Simulation summary

compound & symmetry & theory & conventional cell volume [Å³] & number of formula units Z \\
\hline
HfTiN2 & P4/mmm & r²SCAN & 42.68 & 1 \\